Computed values

| Compound | Space group | Theory | Remark | Result |
|---|---|---|---|---|
| ordered Hf2Ge0.5Si0.5 | No. 97 | BLYP | doubtful: it includes the strain energy of another functional's geometry | E_form -0.50 eV atom⁻¹ |
| Al (110) [Fm-3m] grown on Ca2Sn (001) [Pnma], coincidence cell 3 | - | r2SCAN+rVV10 | this method failed a lab check: work of separation | work of separation 1.24 J m⁻² |